| compound | space group | functional | theoretical onset energy in excess of the band gap E_g [eV] | direct absorption edge (α = 10 μm⁻¹) [eV] | α_direct at λ = 589 nm [per μm] | limiting efficiency of a 0.5-micrometre-thick solar cell based on the direct absorption spectrum [%] |
|---|---|---|---|---|---|---|
| YNb3S6 | P63/mcm | r2SCAN shifted to the HSE06 gap | 0.87 | 2.05 | 16 | 11.2 |
| Bi₂O₂IBr | P4mm | r2SCAN+rVV10 shifted to the HSE06 gap | 0.68 | 3.86 | 0.00 | 3.7 |
| MoSi₂O₆ | C2/c | r2SCAN+U shifted to the HSE06 gap | 0.16 | 4.46 | 2.1 | 16.0 |
| SbTeAt | C2/m | r2SCAN shifted to the HSE06 gap + SOC | 0.00 | 1.10 | 40 | 15.5 |
| RaBe₂N₂ | I4/mcm | r2SCAN shifted to the HSE06 gap | 0.58 | 3.02 | 0.66 | 15.2 |
| Tl₂US₄ | Pbam | r2SCAN+rVV10 shifted to the HSE06 gap | 0.30 | 2.12 | 8.6 | 25.4 |
| SrPdBr₄ | I4̄m2 | r2SCAN+rVV10 shifted to the HSE06 gap | 0.62 | 3.64 | 0.00 | 5.8 |
| Cs₆ZnS₄ | P6₃mc | r2SCAN+rVV10 shifted to the HSE06 gap | 0.21 | 3.31 | 0.00 | 5.9 |
| BiCO₃ | R3̄m | r2SCAN shifted to the HSE06 gap + SOC | 0.20 | 2.60 | 0.00 | 15.4 |
| RhTeBr | P3m1 | r2SCAN+rVV10 shifted to the HSE06 gap | 0.62 | 2.13 | 7.8 | 13.9 |
| La₅AgTe₈ | I4̄ | r2SCAN+rVV10 shifted to the HSE06 gap | 0.19 | 2.09 | 11 | 25.9 |
| chalcopyrite CuGaS2 | I-42d | r2SCAN shifted to the HSE06 gap | 0.12 | 3.27 | 0.00 | 16.9 |